Calculated properties

| Crystal | Symmetry | Method | Inverse screening length [Å⁻¹] |
|---|---|---|---|
| As2 Sr1 Zn2 | #164 | a fit to the RPA's screening (on r²SCAN's bands) | 1.24 |
| I3 Li1 Zn1 | #1 | a fit to the RPA's screening (on r²SCAN's bands) | 1.14 |
| Ag1 Al4 Cs3 O8 | #2 | a fit to the RPA's screening (on r²SCAN's bands) | 1.28 |
| GaAlF6 | R-3 | a fit to the RPA's screening (on r²SCAN's bands) | 1.51 |
| F3 K1 O1 Te1 | #4 | a fit to the RPA's screening (on r²SCAN's bands) | 1.32 |
| InGeTe3 | P-31m | a fit to the RPA's screening (on r²SCAN's bands) | 1.16 |